According to HSE06, Cd4S2SeTe (space group #121) has a unit cell volume of 458.5 Å³ and a number of formula units Z of 2.
According to r²SCAN, Y4Co2Ni6SiGe7 (space group I-42m) has a volume of the unit cell of 623.7 Å³, a number of formula units Z of 2 and a volume per atom of 15.59 Å³.
At the r²SCAN+rVV10 level, Cd5ZnBr12 (space group #12) shows a cell volume V (Z = 2) of 1012 Å³.
At the PBEsol level, Pb4HfZr3S12 (space group #6) shows a conventional cell volume of 462.5 Å³, a number of formula units Z of 1 and a volume per atom of 23.12 Å³.
At the PBEsol level, HfO2 (space group Pca21) shows a unit cell volume (12 atoms) of 130.6 Å³.
At the PBE level, NbC (space group #194) shows a unit cell volume (4 atoms) of 52.91 Å³.
At the HISS+SOC level, MoNi2 (space group #63) shows a unit cell volume (12 atoms) of 140.6 Å³ and a volume per atom of 11.71 Å³.
According to revPBE, TaNb (space group #65) has a unit cell volume (4 atoms) of 73.98 Å³ and a volume per atom of 18.50 Å³.
According to PBEsol, GaIn3O6 (space group Pm) has a cell volume of 124.8 Å³ and a number of atoms in the cell of 10.
According to HSE12, Sc2PN (space group #123) has a unit cell volume (Z = 1) of 60.50 Å³.
According to PET-OMat-S (machine-learned potential), Cu3AsSe2S2 (space group Cmm2) has a unit cell volume (16 atoms) of 325.5 Å³ and a volume per atom of 20.35 Å³.
At the LDA level, MgCdZnTe3 (space group #160) shows a unit cell volume (hexagonal axes, 18 atoms) of 566.3 Å³.
At the MACE-MPA-0 (machine-learned potential) level, hexagonal close-packed Y shows a cell volume V (2 atoms) of 64.87 Å³ and a volume per atom of 32.44 Å³.
At the optPBE-vdW level, BaLaNi2Bi2 (space group #164) shows a cell volume (6 atoms) of 167.6 Å³.
At the r²SCAN+rVV10 level, Rb2CaCl4 (space group #139) shows a cell volume V of 457.1 Å³ and a number of atoms in the cell of 14.
According to r²SCAN+U, Na3Dy4Cu24AuO32 (space group #204) has a cell volume V (Z = 2) of 1371 Å³.